Simulation summary

At the SCAN level, In2CuNaSe4 [Ama2, no. 40] (remark: doubtful: it includes the strain energy of another functional's geometry) shows an energy relative to the I-42m ordering of 49.69 meV atom⁻¹.